DFT results

[DFT-r2SCAN] monoclinic Cu4LaSi2 in P2/m: unit cell volume (Z = 1) = 108.4 Å³
[N12-SX] NaAgPbSnCl6 in R3: volume of the unit cell (hexagonal axes, Z = 3) = 875.5 Å³, volume per atom = 29.18 Å³
[DFT-PBEsol] cubic La4N3 in Pm-3m: volume of the conventional unit cell = 141.8 Å³, number of formula units Z = 1
[DFT-r2SCAN] orthorhombic Co4Fe5Ge in Cmmm: unit cell volume (20 atoms) = 231.4 Å³
[MS-B86bl] rhombohedral InSn2N in R3m: conventional cell volume (hexagonal axes) = 249.9 Å³, number of formula units Z = 3, volume per atom = 20.82 Å³
[GFN1-xTB (tight binding)] Ga5SbP6 in P1: unit cell volume = 271.6 Å³, number of formula units Z = 1
[DFT-PBEsol] orthorhombic Al4CS2O2 in Cmc21: unit cell volume (36 atoms) = 587.5 Å³
[DFT-PBEsol] orthorhombic ordered Mg0.5Cd0.5As2 in F222: volume of the unit cell = 580.5 Å³, number of atoms in the cell = 24